Computed values

Task: estimate the r²SCAN result for Hg₂CuRb₃F₉ in C2/m, No. 12.
Answer: energy above the ground-state hull 11 meV/atom, atomization energy per atom 3.23 eV per atom, crystallographic density D_x 5.90 g/cm³ and ΔE_f with SOC -2.224 eV per atom

Q: What does r²SCAN+U give for Fe₂EuRaO₅ in I4/mmm, No. 139 (remark: Two compounds that might be among its lowest competing phases, RaEuFe4O7 (structure by analogy, space group C2, with 13 atoms in its primitive cell) and Ra3Eu4O9 (structure by analogy, space group R3, with 16 atoms in its primitive cell), went uncalculated, so the energy above the hull may be too low)?
A: The energy above the ground-state hull is 0.0 meV/atom.

Task: estimate the r²SCAN+rVV10 result for C₁₄H₂₀N₂O₃ in C2, No. 5.
Answer: energy above the ground-state hull 154 meV/atom, atomization energy per atom 4.67 eV per atom and crystallographic density D_x 1.41 g/cm³

Q: What does r²SCAN give for Ca₁₀VO₂₄P₅F₂ in Pm, No. 6?
A: The energy above the ground-state hull is 2 meV/atom, the atomization energy per atom is 5.92 eV per atom and the crystallographic density D_x is 3.22 g/cm³.

Q: What does r²SCAN+rVV10 give for Hg₃Te₂Br₂ in I2₁3, No. 199?
A: The energy above the ground-state hull is 0.0 meV/atom, the atomization energy per atom is 1.87 eV per atom, the crystallographic density D_x is 7.70 g/cm³ and the ΔE_f with SOC is -0.407 eV per atom.
In experiments on it, the density is 7.59 g/cm³ (cubic, calculated from X-ray cell).

Task: estimate the r²SCAN result for Fr3PtO4 in I4/mmm.
Answer: energy above the ground-state hull 0.0 meV/atom, crystallographic density D_x 7.85 g/cm³ and ΔE_f with SOC -1.150 eV per atom

Q: What does r²SCAN+rVV10 give for C₁₅H₁₅NO₄ in P1̄, No. 2?
A: The energy above the ground-state hull is 198 meV/atom, the atomization energy per atom is 5.02 eV per atom and the crystallographic density D_x is 1.45 g/cm³.

Q: What does r²SCAN give for Ruddlesden–Popper Nb₂SrLi₂O₇ in I4/mmm, No. 139?
A: The energy above the ground-state hull is 11 meV/atom, the atomization energy per atom is 6.06 eV per atom and the crystallographic density D_x is 4.70 g/cm³.

Q: What does r²SCAN+rVV10 give for Ca2GeS4 in Fddd?
A: The energy above the ground-state hull is 53 meV/atom, the atomization energy per atom is 4.53 eV per atom and the crystallographic density D_x is 2.70 g/cm³.
In the lab, Ca2GeS4 (orthorhombic, Pnma) shows a density of 2.66 g/cm³ (calculated from X-ray cell).

Task: estimate the r²SCAN result for Nb₈Li₇O₂₄ in P1, No. 1.
Answer: energy above the ground-state hull 41 meV/atom, atomization energy per atom 6.08 eV per atom and crystallographic density D_x 4.59 g/cm³

Q: What does r²SCAN+rVV10 give for TaNaRbCl₆ in P3̄1c, No. 163?
A: The energy above the ground-state hull is 86 meV/atom, the atomization energy per atom is 3.88 eV per atom, the crystallographic density D_x is 3.02 g/cm³ and the ΔE_f with SOC is -1.861 eV per atom.

Q: What does r²SCAN+rVV10 give for CsPb2AlCl8 in P-1?
A: The energy above the ground-state hull is 60 meV/atom, the atomization energy per atom is 3.51 eV per atom, the crystallographic density D_x is 4.15 g/cm³ and the ΔE_f with SOC is -1.692 eV per atom.

Task: estimate the r²SCAN+U result for Co₆OF₁₁ in Amm2, No. 38.
Answer: energy above the ground-state hull 23 meV/atom and crystallographic density D_x 4.66 g/cm³

Task: estimate the r²SCAN result for Pb₃SrCs₄F₁₂ in Im3̄m, No. 229.
Answer: energy above the ground-state hull 16 meV/atom, atomization energy per atom 4.11 eV per atom, crystallographic density D_x 5.45 g/cm³ and ΔE_f with SOC -2.883 eV per atom

Task: estimate the r²SCAN+rVV10 result for ordered KI₀.₅Br₀.₁₂₅Cl₀.₃₇₅ in R3̄m, No. 166.
Answer: energy above the ground-state hull 16 meV/atom, atomization energy per atom 3.10 eV per atom, crystallographic density D_x 2.83 g/cm³ and ΔE_f with SOC -1.928 eV per atom

Task: estimate the r²SCAN+rVV10 result for BaLaI5 in P21/m.
Answer: energy above the ground-state hull 62 meV/atom, atomization energy per atom 3.81 eV per atom, crystallographic density D_x 4.90 g/cm³ and ΔE_f with SOC -1.833 eV per atom

Q: What does r²SCAN+U give for CeLiNa₂I₆ in R3, No. 146?
A: The energy above the ground-state hull is 24 meV/atom and the crystallographic density D_x is 4.09 g/cm³.

Task: estimate the r²SCAN result for BeHgCsF₆ in C2, No. 5.
Answer: energy above the ground-state hull 39 meV/atom, atomization energy per atom 3.55 eV per atom, crystallographic density D_x 4.76 g/cm³ and ΔE_f with SOC -2.423 eV per atom

Task: estimate the r²SCAN result for Ag2BeGeSe4 in I-4.
Answer: energy above the ground-state hull 8 meV/atom, atomization energy per atom 3.36 eV per atom and crystallographic density D_x 5.53 g/cm³

Q: What does r²SCAN+rVV10 give for C₅H₅CuN₄ in Pca2₁, No. 29?
A: The energy above the ground-state hull is 196 meV/atom, the atomization energy per atom is 4.89 eV per atom and the crystallographic density D_x is 2.02 g/cm³.

Q: What does r²SCAN+U give for PuBaRb₂F₈ in I4̄m2, No. 119?
A: The energy above the ground-state hull is 7 meV/atom and the crystallographic density D_x is 5.22 g/cm³.

Q: What does r²SCAN+rVV10 give for Sc₂Te₃ in Fddd, No. 70?
A: The energy above the ground-state hull is 0.0 meV/atom, the atomization energy per atom is 4.63 eV per atom, the crystallographic density D_x is 5.29 g/cm³ and the ΔE_f with SOC is -1.433 eV per atom.
When Sc2Te3 (phase not stated) is measured, the cohesive energy is 4.38 eV per atom (heats of formation) and the density is 5.29 g/cm³.

Task: estimate the r²SCAN+rVV10 result for ordered AlSb₀.₅P₀.₅ in I4̄2d, No. 122.
Answer: energy above the ground-state hull 36 meV/atom, atomization energy per atom 3.90 eV per atom, crystallographic density D_x 3.52 g/cm³ and ΔE_f with SOC -0.446 eV per atom

Q: What does r²SCAN+U give for Np₃ZnTl₂O₁₂ in P1̄, No. 2?
A: The energy above the ground-state hull is 99 meV/atom and the crystallographic density D_x is 7.16 g/cm³.